Calculations on trigonal InPd₆YGd (space group P3m1, trigonal) with r2SCAN meta-GGA yield a cell volume V of 169.8 Å³ and a number of formula units Z of 1. Calculations on tetragonal SnPt₆Co (space group P4/mmm, tetragonal) with DFT (PBEsol) yield a cell volume V of 120.9 Å³ and a number of atoms in the cell of 8. With r2SCAN meta-GGA, we obtain for Gd3GaC (space group Pm-3m) a cell volume V (Z = 1) of 118.2 Å³. Calculations on monoclinic Rb₃BAs₂ (space group C2/c, monoclinic) with DFT-LDA yield a cell volume V of 761.1 Å³, a number of atoms in the cell of 24 and a volume per atom of 31.71 Å³.